Computed values

With PET-OMat-S (machine-learned potential), we obtain for ZrAuGa in F-43m a conventional cell volume of 250.5 Å³ and a number of atoms in the cell of 12.

Calculations on LaLi₂In in Fm3̄m with PBEsol yield a conventional cell volume of 347.3 Å³ and a number of formula units Z of 4.

Calculations on Y2Bi4O9 in C222 with HSE06 yield a conventional cell volume (30 atoms) of 491.4 Å³.

With r2SCAN, we obtain for Co4Rh in I4/m a conventional cell volume (10 atoms) of 116.5 Å³.

With r2SCAN+U+rVV10, we obtain for CsCr₂F₆ in Imma a conventional cell volume (Z = 4) of 566.6 Å³.

Calculations on Se in Pm3̄m with PBE+D3(BJ) yield a conventional cell volume of 21.76 Å³ and a number of atoms in the cell of 1.

With PBEsol, we obtain for MgHF in F-43m a conventional cell volume of 114.7 Å³ and a number of formula units Z of 4.

With PET-OMAD-S+D3(BJ) (machine-learned potential), we obtain for Sr₂ZnAsBi in P2₁/m a conventional cell volume of 290.7 Å³ and a number of formula units Z of 2.

With r2SCAN, we obtain for In2GaAl2Sb5 in Imm2 a conventional cell volume of 629.6 Å³ and a number of formula units Z of 2.

Calculations on galena (PbS) in Fm-3m with LDA yield a conventional cell volume (8 atoms) of 200.6 Å³.

With r2SCAN, we obtain for ScCuS2 in P3m1 a conventional cell volume of 72.40 Å³ and a number of atoms in the cell of 4.

With PET-OMAD-S (machine-learned potential), we obtain for NaSbS₂ in R3m a conventional cell volume (hexagonal axes, Z = 3) of 273.7 Å³.

Calculations on Be₄TeO₇ in F4̄3m with PBEsol yield a conventional cell volume of 439.8 Å³ and a number of formula units Z of 4.

With r2SCAN, we obtain for Y₁₂MgCo₅ in Immm a conventional cell volume (36 atoms) of 910.4 Å³.

Calculations on In₄AlPSb₄ in I4̄m2 with PET-OMat-S (machine-learned potential) yield a conventional cell volume of 661.4 Å³ and a number of formula units Z of 2.

Calculations on alpha-SrCN₂ with r2SCAN yield a conventional cell volume (16 atoms) of 266.7 Å³.

With r2SCAN+rVV10, we obtain for Hf₂NbSe₃Te₃ in P3m1 a conventional cell volume of 240.3 Å³, a number of atoms in the cell of 9 and a volume per atom of 26.70 Å³.

Calculations on Zn₅CdO₆ in R32 with PET-OMat-S (machine-learned potential) yield a conventional cell volume (hexagonal axes, 36 atoms) of 453.4 Å³.

Calculations on BaCaAlTaO6 in F-43m with r2SCAN yield a conventional cell volume of 480.4 Å³ and a number of atoms in the cell of 40.

Calculations on W₃GeSi₅ in Fmm2 with r2SCAN yield a conventional cell volume (36 atoms) of 493.2 Å³ and a volume per atom of 13.70 Å³.

With PET-OMat-S (machine-learned potential), we obtain for HfTiMnCo in P4mm a conventional cell volume (4 atoms) of 57.45 Å³ and a volume per atom of 14.36 Å³.

With r2SCAN, we obtain for Sr3Ti2GeO9 in P-3m1 a conventional cell volume (Z = 1) of 173.9 Å³.

Calculations on ordered NaSbTe₁.₅Se₀.₅ in Pm with PBEsol yield a conventional cell volume (8 atoms) of 235.4 Å³.

Calculations on Cs2Li3CrTe4 in P21/m with r2SCAN yield a conventional cell volume (Z = 2) of 642.4 Å³.